BaSnO2(010) surface in P21/c (top layer BaSnO, then O) was studied in r²SCAN, where its surface energy γ equals 0.26 J/m2. Within r2SCAN+U, the (110) surface of wolframite-type MnMoO4 in P2/c (ending in 2 O over MnMo) is found to have a surface energy γ of 0.68 J/m2.